First-principles data

orthorhombic magnesium tantalate (MgTa2O6) in #31 | r2SCAN meta-GGA (remark: signs depend on the cell's orientation) | Pockels tensor component r33 (electronic part) -1.95 pm/V | Pockels tensor component r42 (electronic part) -0.13 pm/V | Pockels tensor component r23 (electronic part) -0.12 pm/V | Pockels tensor component r51 (electronic part) 0.22 pm/V | Pockels tensor component r13 (electronic part) 0.21 pm/V
SrSnF6 in R-3 | HSE06 hybrid DFT | ΔH_f -3.22 eV per atom
monoclinic La2CuMnO6 in #12 | r2SCAN+U | mean Cu spin magnetic moment including the spin polarization it induces 1 μB | mean Mn spin magnetic moment including the spin polarization it induces 3 μB
monoclinic Zn2Ga8Al in #12 | r2SCAN meta-GGA | unscreened Drude plasma energy 6.44 eV | lowest of the three principal unscreened plasma energies 5.27 eV | lowest plasmon frequency 13.60 eV | −Re(ε)/Im(ε) at a wavelength of 633 nm 0.58 | solar absorptance of an opaque sample 22 % | luminous transmittance T_lum for a 10 nm thin film 9 %